Computed values

Formula	Space group	System	Functional	Remark	Result
half-Heusler HfRhBi	-	CB electrons	HSE06 + SOC	-	highest power factor normalised by the relaxation time at room temperature with a Seebeck coefficient of magnitude no less than 100 microvolts per K 1.9 ×10¹⁰ W/(m K² s)
Sr3Ga3SbSi2O14	P321	-	DFT-r2SCAN	-	first-neighbor distance r(Si–O) 1.60 Å; first-neighbor distance r(Ga–O) 1.83 Å; first-neighbor distance r(Sb–O) 1.98 Å; first-neighbor distance r(Sr–O) 2.52 Å
As2Te3(001) covered by LaPt2(100)	-	-	r2SCAN+rVV10 with HSE06 band edges	this method failed a lab check: a barrier's change between two metals on one substrate	φ_Bn 0.20 eV; φ_Bp 0.46 eV
ScFe2B2	Cmmm	-	DFT-r2SCAN	-	magnetic moment 0.00 μ_B/atom
ScPtCuSn	F-43m	-	DFT-r2SCAN	metallic, and in good metals electrons carry most of the heat	bulk-to-shear modulus ratio 5.11; longitudinal wave speed c_L 4.09 km/s; speed of sound (transverse waves) 1.61 km/s; Debye sound velocity v_D 1.83 km/s; Debye temperature 212 K; glass limit of κ_lat 0.62 W/m-K
ordered Ga2Te1.75Se1.25	Pm	-	r2SCAN+rVV10	-	volume 30.6 Å^3/atom
Ni2PdAs	Cmcm	-	DFT-r2SCAN	metallic, and in good metals electrons carry most of the heat	bulk-to-shear modulus ratio 3.89; longitudinal wave speed c_L 4.99 km/s; speed of sound (transverse waves) 2.19 km/s; Debye sound velocity v_D 2.47 km/s; Debye temperature 313 K; glass limit of κ_lat 0.95 W/m-K
Cu4MnSi2S7	C2	-	DFT-r2SCAN	-	electron effective mass m* 7.30 m0
Sr2CdAs2	Cmc21	electrons	HSE06 + SOC	-	highest power factor normalised by the relaxation time at 600 K with a Seebeck coefficient of magnitude no less than 100 microvolts per K 3.9 ×10¹⁰ W/(m K² s); highest power factor normalised by the relaxation time at 900 K with a Seebeck coefficient of magnitude no less than 100 microvolts per K 8.7 ×10¹⁰ W/(m K² s)
ordered Sr0.25Ca0.75O	Pm-3m	oxygen interstitial, in the growth that favours it most	r2SCAN with HSE06 band edges	further charges may be stable	defect formation energy of the 0 charge state for E_F at the valence band edge 1.96 eV; defect formation energy of the -1 charge state for E_F at the valence band edge 4.89 eV; defect formation energy of the -2 charge state for E_F at the valence band edge 7.74 eV
BaSrTiO4	I4mm	-	DFT-r2SCAN	-	root-mean-square displacement of Ba along one axis at 298 K 0.073 Å; root-mean-square displacement of Sr along one axis at 298 K 0.088 Å; root-mean-square displacement of Ti along one axis at 298 K 0.071 Å; root-mean-square displacement of O along one axis at 298 K 0.091 Å
BaBiO(BO3)	C2/m	-	DFT-r2SCAN	-	formation energy from the elements -2.38 eV/atom